Computed values

| Compound | Symmetry | System | Theory | Lowest ω_opt(Γ) (< 0 if imaginary) [cm⁻¹] |
|---|---|---|---|---|
| tetragonal As1 B1 Si2 | I-42d | ε_biax = -0.75% in the (001) plane | PET-MAD-S 1.6+D3(BJ) (machine-learned potential) | 155.8 |